Formula, Space group, Case, Functional, Migration barrier in all three directions [eV]
Sc3Ni8Rh, R3m, "Ni migration by the vacancy mechanism, path: the easiest that leads in all three directions", r²SCAN on a learned potential's paths, 1.43